DFT results

compound  space group  functional  result
intermetallic HoPtIn  P6̄2m  DFT (r2SCAN)  In 5p orbital occupancy per atom 2.2; centroid of the occupied In 5p PDOS (EF = 0) -2.82 eV
intermetallic La₅Pt₅Au₂  C2/m  DFT (r2SCAN)  Au 5d orbital occupancy per atom 9.6; centroid of the occupied Au 5d PDOS (EF = 0) -5.06 eV